formula	symmetry	case	theory	WF [eV]
Hf₅Se₄ (110)	I4/m	21.9 Å thin film	HSE06	3.41